Calculated properties

formula; system; functional; direction-averaged lattice thermal conductivity κ_lat at room temperature from the HSE06 phonon BTE with one element's atomic mass altered [W/m-K]; phonon thermal conductivity κph in the best heat-conducting direction at room temperature from HSE06 Boltzmann transport, with the mass of one atomic species altered [W/m-K]; lattice thermal conductivity along the least conductive direction at room temperature (BTE, HSE06, atomic mass of one element changed) [W/m-K]; lattice thermal conductivity anisotropy ratio κ_max/κ_min at room temperature (BTE, HSE06, one element's mass changed); mean lattice thermal conductivity κl at room temperature from HSE06 Boltzmann transport, with all elements monoisotopic and one assigned a different mass [W/m-K]; mean relative phonon linewidth at room temperature (BTE, HSE06, one element's mass changed) [%]
chalcopyrite ZnSiAs2; temperature: 300, grain: 20, mass of: Zn, mass: 9.0; Boltzmann equation in the hybrid HSE06, with Zn's mass set to 9; 59.98; 64.65; 57.64; 1.12; 60.68; 0.28